Q: What does r²SCAN+rVV10, at 0 K, by one route give for Mg4CdSe5 in Cmc21, no. 36?
A: The spontaneous polarisation is 50.4 μC cm⁻².

Q: What does DD-r²SCANH give for C5H9NO3S in P1, no. 1?
A: The calculated minimum vertical band gap is 7.794 eV.

Task: estimate the r²SCAN+rVV10 result for CuPt2Te4 in Cmmm, no. 65.
Answer: L* (CIELAB colour) 78, a* coordinate in CIELAB color space -2, color parameter b* 1 and metric chroma C*ab 2

Task: estimate the r2SCAN result for CuZr2Se4 in Fd-3m.
Answer: shear modulus G 26.4 GPa, E-modulus 71.2 GPa, Poisson ratio (ν) 0.35, theoretical density 5.76 g/cm³, B 79.8 GPa and universal elastic anisotropy (AU) 0.03

Q: What does PBEsol give for Pb2ZnF6 in I4/mmm, no. 139 (in the Ba2ZnF6 lattice)?
A: The calculated energy band gap is 3.27 eV.

Task: estimate the r²SCAN+rVV10 result for BaCa3Te4 in P63/mmc, no. 194.
Answer: highest phonon frequency ω_max 219 cm^-1, average phonon frequency ⟨ω⟩ 115 cm^-1, θD (from mean phonon frequency) 220 K, widest phononic band gap 0 cm^-1, E_ZPE 21.3 meV/atom and specific heat cv at 298 K 0.252 kJ/(kg K)

Task: estimate the HSE06 result for a FePtSbO6(10-10) slab in P-31c, no. 163 (outermost layer a half-occupied layer of Fe2O4, subsurface PtSbO4, from the bulk band edges).
Answer: surface electron affinity χ 4.66 eV

Task: estimate the r2SCAN result for Gd-155 Moessbauer spectrometry of Gd2Rh2Cd in Immm, no. 71.
Answer: Gd isomer shift relative to the SmPd3 source 0.15 mm/s, Gd quadrupole coupling constant -3.16 mm/s, Gd-site Vzz -7.17 ×10²¹ V/m² and gadolinium electric field gradient (EFG) asymmetry parameter 0.88

Task: estimate the r²SCAN+rVV10 result for SiTeSe in C2/m.
Answer: average volume per atom 29.5 Å³/atom

Task: estimate the r²SCAN+U result for VP2O7 in P21, no. 4.
Answer: magnetization M 0.10 μB per atom

Task: estimate the PBEsol+DMFT at 600 K with J = 0.95 eV and a fixed double counting result for Ti4Mn2O in Fd-3m, no. 227 (j: 0.95, double counting: fixed, bands: pbesol, kelvin: 600).
Answer: relative DMFT spectral weight of the magnetic ions at the poorer gap edge (taken as 0 for no gap or a gap set by a wide band) 0.00 %

Q: What does r²SCAN+rVV10 give for hexagonal perovskite Ba5Nb4O15(0001) with a spinel Mg2GeO4(111) overlayer?
A: The ideal work of separation (W_sep) is 2.40 J/m^2, the shortest nearest-neighbour distance across the interface is 1.92 Å and the dipole potential step across the interface is 0.154 eV.